DFT results

| Crystal | Space group | System | Method | Remark | Result |
|---|---|---|---|---|---|
| ZnCu3Mg2 | R-3m, rhombohedral | - | r2SCAN meta-GGA | - | ΔE_f -0.2 eV/atom |
| Ir4YSr | F-43m, cubic | neutral antisite Ir on the Y sublattice, 24-atom cell, from the pure elements | r2SCAN meta-GGA | - | E_form 4.9 eV |
| Ca2Sr7Ba2 | C2/m, monoclinic | - | r2SCAN meta-GGA | - | computed E_gap 0.0 eV |
| beta-silicon nitride | P63/m, hexagonal | Ti at the Si position | r2SCAN with HSE06 band edges | - | number of unpaired electrons in the 0 charge state 0.00; number of unpaired electrons in the -1 charge state 1; number of unpaired electrons in the -2 charge state 0.00 |
| BeZnTe2 | Pmn21, orthorhombic | antisite Zn on the Te sublattice, site 2a at 0 0.1 0.38 | r2SCAN+rVV10 with HSE06 band edges | - | transition level ε(2+/+) measured from the VBM 0.38 eV; transition level ε(2+/+) measured down from the CBM 2.19 eV; transition level ε(+/0) measured from the VBM 0.70 eV; transition level ε(+/0) measured down from the CBM 1.87 eV; transition level ε(0/−) measured from the VBM 1.22 eV; transition level ε(0/−) measured down from the CBM 1.35 eV |
| AlGa4As5 | I-4, tetragonal | +1% biaxial strain in the (001) plane | DFT (PBEsol) | - | effective mass of electrons 0.04 mₑ |
| Bi2AsS2 | C2/m, monoclinic | F at the S position, site 4i at 0.33 0 0.42 | r2SCAN+rVV10 with HSE06 band edges | further charges may be stable | transition level ε(+/−) measured from the VBM 0.62 eV; transition level ε(+/−) measured down from the CBM 0.05 eV |
| GaHPo | Cm, monoclinic | - | r2SCAN+rVV10 | - | E_above_hull 30 meV per atom; energy of cohesion 2.74 eV/atom; density ρ 5.65 g/cm^3; heat of formation with spin-orbit effects included -0.080 eV/atom |
| Mo3S3I | R-3, rhombohedral | - | r2SCAN meta-GGA | - | density of states at the Fermi level with spin-orbit coupling 0.61 per eV per atom |
| InCr2VB4 | Pmmm, orthorhombic | - | r2SCAN+rVV10 | - | ΔE_f -0.4 eV/atom |
| CdSb2 | I4122 | - | DFT-LDA | - | single-crystal elastic constant C33 67.89 GPa; single-crystal elastic constant C44 26.43 GPa; Poisson's ratio (Hill) 0.337 |
| MgYLa3 | C2/m, monoclinic | - | r2SCAN meta-GGA | - | second-order elastic constant C11 43.5 GPa; second-order elastic constant C12 15.8 GPa; second-order elastic constant C13 26.1 GPa; second-order elastic constant C22 49.1 GPa; second-order elastic constant C23 20.7 GPa; second-order elastic constant C33 43.3 GPa |
| CsAuS | Cmcm | at 300 K | r2SCAN+rVV10 | - | a-axis lattice thermal conductivity 1.4 W/m-K; κ_ph ∥ b 0.68 W/m-K; lattice part of the thermal conductivity along c 1.4 W/m-K |
| Nb2Sr4O9 | P63/m, hexagonal | CB electrons | r2SCAN+SOC | - | Seebeck coefficient at 600 K and a carrier concentration of 1e+18 cm⁻³ -726 uV/K; Seebeck coefficient at 600 K and a carrier concentration of 1e+19 cm⁻³ -528 uV/K; Seebeck coefficient at 600 K and a carrier concentration of 1e+20 cm⁻³ -332 uV/K; Seebeck coefficient at 600 K and a carrier concentration of 1e+21 cm⁻³ -147 uV/K |
| Al2AuRu | Cmmm, orthorhombic | - | r2SCAN meta-GGA | - | Ru 4d PDOS per atom integrated over occupied states 7.7; Ru 4d-band center vs. E_F (occupied states) -2.62 eV; Au 5d PDOS per atom integrated over occupied states 9.5; Au 5d-band center vs. E_F (occupied states) -6.56 eV; Al 3p PDOS per atom integrated over occupied states 2.2; Al 3p-band center vs. E_F (occupied states) -4.93 eV |
| Al4(P2S6)3 | C2 | electrons | r2SCAN+SOC | - | Seebeck coefficient at 900 K and a carrier concentration of 1e+18 cm⁻³ -697 uV/K; Seebeck coefficient at 900 K and a carrier concentration of 1e+19 cm⁻³ -498 uV/K; Seebeck coefficient at 900 K and a carrier concentration of 1e+20 cm⁻³ -302 uV/K; Seebeck coefficient at 900 K and a carrier concentration of 1e+21 cm⁻³ -120 uV/K |